DFT results

r2SCAN + spin-orbit coupling gives tetragonal HfSiSe (P4/nmm, No. 129) (remark: The undoped crystal's own electrons and holes change the coefficient by 10 μV/K or more up to 10²¹ per cm³ at 300 K, up to 10²¹ at 600 K and up to 10²¹ at 900 K, and the second set's often at heavier doping and lower temperature too. Those values, of which some even have their sign reversed, hang on the overlap, and on giving electrons and holes the same relaxation time. r2SCAN can close a real gap. HSE06 gives these bands no gap) a Seebeck coefficient S of the undoped material at 300 K of -4 uV/K, a Seebeck coefficient S of the undoped material at 600 K of -5 uV/K and a Seebeck coefficient S of the undoped material at 900 K of -2 uV/K.